Calculated properties

| compound | symmetry | functional | result |
|---|---|---|---|
| monoclinic Ga2Al2N3Sb | #6 | PET-MAD-S 1.6 (machine-learned potential) | unit cell volume 117.4 Å³; number of atoms in the cell 8 |
| tetragonal Pd10Au2SeS | #139 | PET-OMat-S (machine-learned potential) | volume of the unit cell 455.1 Å³; number of atoms in the cell 28 |